In the lab, HfC (Fm-3m) shows a linear thermal expansion coefficient of 6.6 10⁻⁶/K (fcc), a heat capacity of 34.43 J/(mol K) (298 K) and a standard entropy of 41.21 J/(mol K) (298 K). PBEsol predicts that B1 HfC has a mean coefficient of linear thermal expansion at T = 300 K of 5.264 ppm/°C, a mode-averaged Grüneisen parameter at T = 300 K of 1.574, a heat capacity at 300 K under constant pressure of 37.92 J/(mol K) and an entropy at 298.15 K of 39.16 J/(mol K).

PBEsol gives SrTl in Pm-3m a mean coefficient of linear thermal expansion at T = 300 K of 20.93 ppm/°C, a mode-averaged Grüneisen parameter at T = 300 K of 1.467, a heat capacity at 300 K under constant pressure of 51.56 J/(mol K) and an entropy at 298.15 K of 109.78 J/(mol K).

Measurements on MgS (Fm-3m) find a linear thermal expansion coefficient of 14.6 10⁻⁶/K (cubic), a heat capacity of 45.6 J/(mol K) (298 K) and a standard entropy of 50.4 J/(mol K) (298 K). PBEsol gives niningerite (MgS) a mean coefficient of linear thermal expansion at T = 300 K of 14.95 ppm/°C, a mode-averaged Grüneisen parameter at T = 300 K of 1.649, a heat capacity at 300 K under constant pressure of 45.98 J/(mol K) and an entropy at 298.15 K of 50.28 J/(mol K).

PET-OMAD-S (machine-learned potential) predicts that Sc2TiB6 in #166 has a mean coefficient of linear thermal expansion at T = 300 K of 5.636 ppm/°C, a mode-averaged Grüneisen parameter at T = 300 K of 1.192, a heat capacity at 300 K under constant pressure of 142.56 J/(mol K) and an entropy at 298.15 K of 95.67 J/(mol K).

In experiments on InN (P63mc), the heat capacity is 41.7 J/(mol K) (298 K) and the standard entropy is 10.4 cal/(mol K) (298.15 K). In experiments on InN (wurtzite, P63mc), the linear thermal expansion coefficient is 3.8 10⁻⁶/K (298 K). PBEsol gives cubic InN a mean coefficient of linear thermal expansion at T = 300 K of 3.859 ppm/°C, a mode-averaged Grüneisen parameter at T = 300 K of 0.745, a heat capacity at 300 K under constant pressure of 39.32 J/(mol K) and an entropy at 298.15 K of 45.86 J/(mol K).

PET-OMAD-S (machine-learned potential) predicts that Ca3Ga3SnGe2H3 in #146 has a mean coefficient of linear thermal expansion at T = 300 K of 18.13 ppm/°C, a mode-averaged Grüneisen parameter at T = 300 K of 1.400, a heat capacity at 300 K under constant pressure of 243.0 J/(mol K) and an entropy at 298.15 K of 345.4 J/(mol K).

As measured, TiB2 (P6/mmm) has a linear thermal expansion coefficient of 7.8 10⁻⁶/K (mean coefficient), a heat capacity of 43.8 J/(mol K) and a standard entropy of 28.5 J/(mol K) (hexagonal, 298 K). PET-OMAD-S (machine-learned potential) gives AlB2-type TiB2 in #191 a mean coefficient of linear thermal expansion at T = 300 K of 5.590 ppm/°C, a mode-averaged Grüneisen parameter at T = 300 K of 1.379, a heat capacity at 300 K under constant pressure of 44.37 J/(mol K) and an entropy at 298.15 K of 27.639 J/(mol K).

Measurements on CsBr (CsCl type, Pm-3m) find a Grüneisen parameter of 2.008 (single crystal, 286 K, ultrasonic pulse). Measurements on CsBr (Pm-3m) find a linear thermal expansion coefficient of 47 10⁻⁶/K (300 K), a heat capacity of 51.8 J/(mol K) (298 K) and a standard entropy of 27.02 cal/(mol K) (298 K). PBEsol predicts that rock-salt CsBr in #225 has a mean coefficient of linear thermal expansion at T = 300 K of 38.30 ppm/°C, a mode-averaged Grüneisen parameter at T = 300 K of 1.643, a heat capacity at 300 K under constant pressure of 52.34 J/(mol K) and an entropy at 298.15 K of 116.94 J/(mol K).

PET-OMAD-S (machine-learned potential) gives BeRh in #221 a mean coefficient of linear thermal expansion at T = 300 K of 9.932 ppm/°C, a mode-averaged Grüneisen parameter at T = 300 K of 1.893, a heat capacity at 300 K under constant pressure of 41.80 J/(mol K) and an entropy at 298.15 K of 44.12 J/(mol K).

PET-OMAD-S (machine-learned potential) gives NbP in P-6m2 a mean coefficient of linear thermal expansion at T = 300 K of 7.355 ppm/°C, a mode-averaged Grüneisen parameter at T = 300 K of 1.626, a heat capacity at 300 K under constant pressure of 43.72 J/(mol K) and an entropy at 298.15 K of 44.94 J/(mol K).

Measurements on AlAs (F-43m) find a linear thermal expansion coefficient of 5.2 10⁻⁶/K (300 K), a Grüneisen parameter of 0.66 (high-temperature value, thermal expansion), a heat capacity of 10.95 cal/(mol K) (298 K) and a standard entropy of 60.2 J/(mol K) (cubic, 298 K). PBEsol predicts that AlAs has a mean coefficient of linear thermal expansion at T = 300 K of 3.906 ppm/°C, a mode-averaged Grüneisen parameter at T = 300 K of 0.531, a heat capacity at 300 K under constant pressure of 44.22 J/(mol K) and an entropy at 298.15 K of 55.30 J/(mol K).

LDA predicts that Mg8SiGe3 in #221 has a mean coefficient of linear thermal expansion at T = 300 K of 14.53 ppm/°C, a mode-averaged Grüneisen parameter at T = 300 K of 1.371, a heat capacity at 300 K under constant pressure of 279.6 J/(mol K) and an entropy at 298.15 K of 338.9 J/(mol K).